Calculated properties

GdCrTeO6 [P-31c] / r²SCAN+U / total magnetic moment: 0.00 μB per formula unit
PbHfF6 [#163] / HSE06 / total spin moment: 0.00 μB/formula unit
SrFe2F6 [#12] / r²SCAN+U / total spin moment per formula unit: 8.00 μB
Na4SnO4 [#2] / r²SCANh / magnetic moment: 0.00 μB/formula unit
VCr2Fe6 [#71] / r2SCAN (remark: doubtful; another spin order may be lower) / magnetic moment per formula unit: 9.32 μB
Cd4ZnTe2Se3 [#160] / r2SCAN / magnetic moment: 0.00 μB per formula unit
Zn4CO [Pm] / r2SCAN / total magnetic moment per formula unit: 0.00 μB
BaV2Nb2O9 [#36] / r2SCAN (remark: another spin order may be lower) / magnetic moment: 4.00 μB per formula unit
K2NaTiOF5 [#107] / r2SCAN / net magnetic moment: 0.00 μB per formula unit
VWFe [#107] / r2SCAN / magnetic moment: 1.24 μB/formula unit
UO2(OH)2 [#64] / r²SCAN+rVV10 / magnetic moment: 0.00 μB per formula unit
CuMnInO4 [P2/m] / r²SCAN+U / magnetic moment per formula unit: 0.00 μB
Zn2AsPSe6 [#146] / r²SCAN+rVV10 / net magnetic moment: 0.00 μB per formula unit
Hg3Te2At2 [I213] / r²SCAN+rVV10 / magnetic moment: 0.00 μB per formula unit
MgTi3C2 [#194] / r2SCAN / total magnetic moment: 0.00 μB/formula unit
Mn2O3 [Pbca] / PBE+U / total magnetic moment: 8.0 μB/formula unit